Simulation summary

When Bi2Ru2O7(111) (Fd-3m) on a CoSi2(111) (Fm-3m) substrate is calculated with r²SCAN+rVV10, the interface separation energy is 3.06 J/m2, the minimum distance across the interface d_min is 1.65 Å and the contact potential difference Φ(Bi2Ru2O7) − Φ(CoSi2) is 0.277 eV. We ran r²SCAN+rVV10 on SrPb2(BO3)2 [P-3] and found that its calculated bandgap is 3.54 eV. When Mg3Au2In [P4/mmm] is calculated with DFT (r2SCAN), the unscreened plasma energy of the conduction electrons is 8.31 eV, the minimum Drude plasma frequency over polarization directions is 8.06 eV, the lowest plasmon energy is 9.72 eV, the localised surface plasmon Q factor (−ε_1/ε_2) for 633 nm light is 3.1, the solar-weighted absorptance of an optically thick sample is 13 % and the daylight transmission at 10 nm thickness is 27 %. When Ca2V2O7(O2) [C2/c] is calculated with DFT (r2SCAN), the m*_DOS (electrons) is 22 m_0, the N_c at 300 K is 2.5e+21 cm^-3, the energy separation to the next conduction band of the same spin is 0.15 eV, the effective mass (holes) is 5.6 m_0, the DOS effective mass m*_DOS (holes) is 9.4 m_0 and the valence band effective density of states N_v at 300 K is 7.3e+20 cm^-3. We ran DFT (r2SCAN) on the (21-31) surface of La6MoO12 [R-3] (ending in O over O and 2 O, from the bulk band edges) and found that its E_vac − E_VBM is 5.74 eV. When C15 GdFe2 [Fd-3m] is calculated with r²SCAN+D3, the magnetic moment per atom is 1.12 μB/atom. In the lab, it shows a saturation moment per atom of 1.12 μB (C15). We ran DFT (r2SCAN) on Ta2Be17 [R-3m] and found that its ε′(633 nm) is 1.9 and its imaginary part of the dielectric function at 633 nm is 18. When TlFe3(SO4)2(OH)6 [R-3m] is calculated with r²SCAN+U and HSE06, the static dielectric constant is 10.0. When NiIr [P4/mmm] is calculated with DFT (r2SCAN), the ħω_p is 5.90 eV, the rms band velocity at the Fermi level is 4.38 ×10⁵ m/s, the ρ·λ is 7.01 ×10⁻¹⁶ Ω m², the lowest free-carrier plasma energy is 4.53 eV, the maximum plasma frequency is 6.48 eV and the ρλ along the most favorable axis is 6.02 ×10⁻¹⁶ Ω m². We ran r²SCAN with spin–orbit coupling on CsGa3 [I-4m2] (remark: The undoped crystal's own electrons and holes change the coefficient by 10 μV/K or more up to 10¹⁹ per cm³ at 600 K and up to 10²⁰ at 900 K, and the second set's often at heavier doping and lower temperature too. Those values hang on the gap, and on giving electrons and holes the same relaxation time. r2SCAN usually makes a gap too narrow. HSE06 gives these bands a gap of 0.43 eV) and found that its carrier concentration n = p in the undoped material at 300 K is 6.1e+16 cm^-3, its carrier concentration n = p in the undoped material at 600 K is 4.3e+18 cm^-3 and its carrier concentration n = p in the undoped material at 900 K is 2.5e+19 cm^-3. When O-site N (N_O) in SrGaTaO5 [C2/c] (on the 8f position with (x, y, z) = (0.1, 0.2, 0.6)) is calculated with hybrid DFT (HSE06), the (3+/2+) CTL above the VBM is 1.25 eV, the (3+/2+) CTL below the CBM is 3.97 eV, the (0/-) CTL above the VBM is 1.97 eV and the (0/-) CTL below the CBM is 3.25 eV. We ran r²SCAN shifted to the HSE06 gap on Ba2Cu2SeSF2 [P4mm] and found that its long-wavelength limit of the optical refractive index n_∞ is 2.26, its high-frequency dielectric constant is 5.11, its n at 589 nm is 2.39, its long-wavelength Δn is 0.133, its birefringence at 589 nm is 0.189 and its energy at which direct absorption first reaches 1 per micrometre is 2.88 eV. When Mn2WGa [Fm-3m] is calculated with r²SCAN with spin–orbit coupling, the orbital moment per Mn atom (M ∥ a) is 0.017 Bohr magnetons, the orbital moment per W atom (M ∥ a) is -0.033 Bohr magnetons and the orbital moment per Ga atom (M ∥ a) is 0.002 Bohr magnetons. When the (100) surface of YGe [Pnma] (top layer Y, then Ge) is calculated with DFT (r2SCAN), the surface energy γ is 1.63 J/m2. When Ba3SrZn2W2O12 [R3m] is calculated with DFT (r2SCAN), the electron Fröhlich parameter α_e is 3.84, the polaronic binding energy of a conduction electron is 253 meV, the m*_pol (electron) is 4.3 m_0 and the mean longitudinal optical phonon energy is 62 meV. When Pr2Zn6Ge3 [P-62m] is calculated with DFT (r2SCAN), the density of states at the Fermi energy is 0.12 per eV per atom. We ran r²SCAN+rVV10 on In4Bi3 [R-3] and found that its modulus of rigidity is 8.2 GPa, its elastic modulus is 23.2 GPa, its Poisson ratio is 0.41, its volumetric mass density is 8.71 g/cc, its bulk modulus −V(∂P/∂V) is 39.9 GPa and its universal anisotropy index A^U is 1.7. When SrLaPd2P2 [P63/mmc] is calculated with DFT (r2SCAN), the 4d-projected local density of states at the Fermi level per eV per strontium atom is 0.098, the 5d-projected local density of states at the Fermi level per eV per lanthanum atom is 0.20, the 4f-projected local density of states at the Fermi level per eV per lanthanum atom is 0.040, the 4d-projected local density of states at the Fermi level per eV per palladium atom is 0.18 and the 3p-projected local density of states at the Fermi level per eV per phosphorus atom is 0.25. We ran DFT (r2SCAN) on PbPdO2 [Imma] and found that its modulus of rigidity is 21.6 GPa, its elastic modulus is 60.4 GPa, its Poisson ratio is 0.40, its volumetric mass density is 9.43 g/cc, its bulk modulus −V(∂P/∂V) is 89.4 GPa and its universal anisotropy index A^U is 9.4. When MnNiIr2 [I-4m2] is calculated with DFT (r2SCAN), the magnetic moment per atom is 0.00 μB/atom. We ran r²SCAN+rVV10 on C18H12F4I2N2 [P-1] and found that its bulk modulus divided by modulus of rigidity is 1.97, its compressional wave velocity is 3.32 km/s, its S-wave velocity V_S is 1.82 km/s, its Debye sound velocity v_D is 2.03 km/s, its Debye characteristic temperature is 268 K and its κ_L,min is 0.76 W/m-K. We ran rVV10 on CaGeBr4 [C2/m] and found that its mean atomic volume is 31.0 Å^3/atom. When Rb3Tl3PuBr8 [R-3m] is calculated with r²SCAN+rVV10, the Pu magnetic moment is 5.51 Bohr magnetons. When Na2TlSnBr6 [R3] is calculated with r²SCAN+rVV10, the absolute value of the spin moment μ_S at the Sn site (SOC included) is 0.22 Bohr magnetons.